dielectric-dependent PBE0 run on 4H-SiC–Ba2Y2O5 interface (remark: a learned potential made the glass) finished: computed insulator gap = 4.51 eV
dielectric-dependent PBE0 run on 4H-SiC–Al0.7La0.3O1.5 interface (remark: a learned potential made the glass) finished: computed insulator gap = 6.485 eV